Computed values

| Crystal | Space group | Functional | Lowest zone-center optical phonon frequency (negative if imaginary) [cm^-1] |
|---|---|---|---|
| Nb2Si2C3 | I4/mmm, no. 139 | r²SCAN | -76.05 |